First-principles data

formula & space group & method & result \\
\hline
orthorhombic MgSb$_{2}$ & No. 71 & r2SCAN+rVV10 & volume of the unit cell (Z = 4) 310.3 Å³ \\
monoclinic HgSn$_{2}$Pb$_{2}$Se$_{5}$ & No. 8 & PET-MAD-S 1.6 (machine-learned potential) & volume of the unit cell (Z = 2) 571.6 Å³ \\
orthorhombic ZnSr$_{2}$P$_{2}$ & No. 36 & r2SCAN+rVV10 & volume of the unit cell 499.4 Å³; number of atoms in the cell 20; volume per atom 24.97 Å³ \\
tetragonal Sn$_{3}$S$_{2}$Se & No. 139 & LDA & volume of the unit cell (12 atoms) 287.9 Å³ \\
cubic PtPd$_{3}$Fe$_{12}$ & No. 229 & r2SCAN & volume of the unit cell (32 atoms) 417.8 Å³ \\
monoclinic Zn$_{2}$PbNa$_{2}$S$_{4}$ & No. 12 & SevenNet-l3i5 (machine-learned potential) & volume of the unit cell (18 atoms) 438.8 Å³ \\
monoclinic TiZnGeO$_{5}$ & No. 15 & MACE-MPA-0 (machine-learned potential) & volume of the unit cell 402.1 Å³; number of atoms in the cell 32 \\
orthorhombic ZnMgSe$_{2}$ & No. 31 & HSEsol & volume of the unit cell 192.4 Å³; number of formula units Z 2 \\
tetragonal Au$_{4}$Pd$_{4}$Zr & No. 139 & r2SCAN & volume of the unit cell 299.3 Å³; number of formula units Z 2 \\
rhombohedral ordered GaTe$_{0.5}$Se$_{0.5}$ & No. 160 & PET-OMat-S+D3(BJ) (machine-learned potential) & volume of the unit cell (hexagonal axes, 12 atoms) 323.8 Å³ \\
tetragonal Ni$_{4}$TlRbS$_{4}$ & No. 123 & r2SCAN+rVV10 & volume of the unit cell 182.5 Å³; number of atoms in the cell 10; volume per atom 18.25 Å³ \\
tetragonal Au$_{3}$Pd & No. 139 & HSE06 & volume of the unit cell 134.9 Å³; number of atoms in the cell 8 \\
zinc-blende NbN & F-43m & LDA & volume of the unit cell (8 atoms) 103.6 Å³ \\
Li2CaGeO4 & I-42m & PBE & volume of the unit cell 182.0 Å³; number of atoms in the cell 16 \\
trigonal TiPt$_{2}$O$_{6}$ & No. 162 & r2SCAN+U & volume of the unit cell (9 atoms) 95.04 Å³ \\
cubic In$_{2}$Ir & No. 225 & HSE06 & volume of the unit cell (Z = 4) 256.1 Å³; volume per atom 21.34 Å³ \\